Simulation summary

formula & space group & theory & result \\
\hline
cubic OsTa$_{3}$ & No. 223 & r2SCAN & volume of the conventional unit cell 135.8 Å³; number of atoms in the cell 8; volume per atom 16.97 Å³ \\
rhombohedral Cd$_{3}$SnSSe$_{3}$ & No. 160 & LDA & unit cell volume (hexagonal axes, 24 atoms) 531.1 Å³ \\
rhombohedral GaZnPtBa & No. 160 & PET-OMAD-S (machine-learned potential) & conventional cell volume (hexagonal axes, Z = 3) 286.1 Å³; volume per atom 23.84 Å³ \\
rhombohedral YKS$_{2}$ & No. 166 & PBE & unit cell volume (hexagonal axes, 12 atoms) 314.1 Å³ \\
tetragonal Al$_{4}$IrEuSi$_{2}$ & No. 123 & r2SCAN & volume of the unit cell (Z = 1) 144.6 Å³ \\
monoclinic Ni$_{3}$S & No. 12 & r2SCAN & unit cell volume (Z = 4) 186.9 Å³ \\
In4AlP5 & Imm2 & PET-MAD-S 1.6 (machine-learned potential) & conventional cell volume 491.5 Å³; number of formula units Z 2 \\
rhombohedral Cd$_{17}$Br$_{32}$ & No. 148 & r2SCAN+rVV10 & unit cell volume (hexagonal axes, 147 atoms) 4001 Å³ \\
Pd5Ag3 & Cmmm & HSE06 & conventional cell volume (Z = 2) 253.9 Å³ \\
tetragonal AlNaO$_{2}$ & No. 122 & mBEEF & cell volume V 193.2 Å³; number of atoms in the cell 16; volume per atom 12.07 Å³ \\
GaIn2As2Sb & P3m1 & PET-OMAD-S (machine-learned potential) & cell volume V (6 atoms) 170.6 Å³ \\
orthorhombic PdPb$_{2}$O$_{3}$ & No. 71 & MACE-MPA-0 (machine-learned potential) & volume of the unit cell 193.8 Å³; number of formula units Z 2 \\
orthorhombic ThHgSe$_{2}$ & No. 38 & HSEsol & unit cell volume (8 atoms) 195.4 Å³ \\
orthorhombic VCeN$_{2}$ & No. 59 & r2SCAN & unit cell volume (Z = 2) 97.36 Å³ \\
tetragonal NbRbSBr$_{4}$ & No. 85 & r2SCAN & conventional cell volume 512.8 Å³; number of atoms in the cell 14 \\
tetragonal MoTiNa$_{2}$O$_{6}$ & No. 123 & PBE & unit cell volume 117.4 Å³; number of atoms in the cell 10 \\